At the HSE06 level, orthorhombic Hg₄PbSe₄Te (space group Imm2) shows a theoretical VBM–CBM gap of 0.48 eV. At the r2SCAN level, the (01-12) surface of V5Al2C3 (space group R-3m) (ending in Al over V, V, C and VC) shows an electron work function of 4.28 eV. According to AM05, monoclinic Cd₂HgIn₃S₃Sb₃ (space group Cm) has a volume per atom of 30.6 Å³/atom. According to r2SCAN+U, rhombohedral FeMg₂O₆Ru (space group R3) has a μ_0M_s of 0.23 T. According to r2SCAN, Ag16BiMg8Ga7F56 (space group C2/m) has a mass per unit volume of 5.30 g/cc, a signed distance to the hull of all other phases (positive above) of 9 meV/atom and an E_coh of 4.02 eV atom⁻¹. At the r2SCAN with HSE06 band edges level, orthorhombic magnesium orthogermanate (space group Pnma) (remark: only lower bounds) shows a p-type pinning energy E_pin(p) − E_VBM of 1.70 eV and an n-type pinning energy below the conduction band minimum of 0.45 eV. At the r2SCAN level, monoclinic Au₃Cu₂Zn₄ (space group C2/m) shows an ω_p of 7.81 eV, a r.m.s. Fermi speed of 11.1 ×10⁵ m/s, a ρ·λ of 9.32 ×10⁻¹⁶ Ω m², a smallest intraband plasma frequency of 7.49 eV, an ω_p,max of 8.34 eV and a resistivity–mean free path product along the best axis of 8.29 ×10⁻¹⁶ Ω m². According to r2SCAN, Rb3Pd2F7 (space group I4/mmm) has a Pd–F nearest-neighbor distance of 2.15 Å and a Rb–F nearest-neighbor distance of 2.76 Å. According to LDA, trigonal AuBiIn₂Sn (11-20) (space group P3m1) (4.5 Å slab) (remark: doubtful) has an electron work function of 4.29 eV. At the r2SCAN level, orthorhombic Cu₂HfPd (space group Pmmn) shows an unscreened free-electron (Drude) plasma energy of 4.26 eV, a lowest principal unscreened plasma frequency of 3.60 eV, an energy of the lowest plasmon mode of 13.81 eV, an absorptance averaged over the solar spectrum in the opaque limit of 46 %, a T_vis of a 10 nm film of 28 % and a width of the photon-energy range with hyperbolic dispersion of 0.00 eV. At the r2SCAN+rVV10 level, rhombohedral Ag₃Bi₃MnSe₈ (space group R-3m) shows a vibrational contribution to the free energy at 50 K of 17 meV/atom, a vibrational contribution to the free energy at 100 K of 10 meV/atom, a vibrational contribution to the free energy at 200 K of -21 meV/atom, a vibrational contribution to the free energy at 298 K of -63 meV/atom, a vibrational contribution to the free energy at 600 K of -236 meV/atom and a vibrational contribution to the free energy at 1000 K of -526 meV/atom. At the r2SCAN level, VCoNiPt (space group Pmmm) shows a DOS at E_F with SOC of 0.74 per eV per atom and a cohesive energy per atom with spin-orbit coupling (SOC) of 5.03 eV atom⁻¹.